compound, symmetry, functional, result
CdBiS2Br, C2/m, r2SCAN meta-GGA, cell volume V 508.6 Å³; number of atoms in the cell 20
Co3Te8, R-3, r2SCAN meta-GGA, "unit cell volume (hexagonal axes, Z = 3) 775.5 Å³"
LiTaSiO5, Pnma, r2SCAN meta-GGA, cell volume 367.0 Å³; number of formula units Z 4
ordered Zr1.5Ti0.5BeB3, P6/mmm, r2SCAN meta-GGA, volume of the unit cell (12 atoms) 126.2 Å³